First-principles data

[r2SCAN+DMFT at 600 K with a fixed double counting] FePd2Ag in P4/mmm, #123, double counting: fixed, bands: r2scan, kelvin: 600: magnetic ions' share of the states at the poorer edge of the gap by DMFT, taken as 0 if there is no gap or a wide band sets it = 0.00 %, mean lasting moment of the Fe atoms by DMFT = 2.99 μB